Task: estimate the r²SCAN+SOC result for La2AsTe (space group R-3m) (+1% biaxial strain in the (11-20) plane, other dimensions held).
Answer: near-Fermi-level density of states (DOS, window half-width ≈ 0.2 eV) 0.451 states/eV per atom, average v$_F$ 5.247 10⁵ m/s, total energy per atom referenced to zero strain 2.851 meV/atom and average in-plane stress (tensile positive) 1.404 GPa

Task: estimate the r²SCAN result for TiRu2Ge (space group Fm-3m) (+5.4% shear strain between [110] and [001]).
Answer: near-Fermi-level density of states (DOS, window half-width ≈ 0.2 eV) 0.045 states/eV per atom, total energy per atom referenced to zero strain 15.76 meV/atom and shear stress component 6.826 GPa

Task: estimate the HISS result for the (100) surface of Fe3N2 (space group Pnma) (5.7 Å film).
Answer: near-Fermi-level density of states (DOS, window half-width ≈ 0.2 eV) 0.122 states/eV per atom, DOS spin polarization near E$_F$ 10.80 % and maximum site-projected spin moment 3.004 Bohr magnetons

Task: estimate the r²SCAN+SOC result for WIrO$_5$ (space group #107).
Answer: near-Fermi-level density of states (DOS, window half-width ≈ 0.2 eV) 0.394 states/eV per atom, maximum site-projected spin moment 1.318 Bohr magnetons and maximum on-site orbital magnetic moment (absolute value) 0.124 Bohr magnetons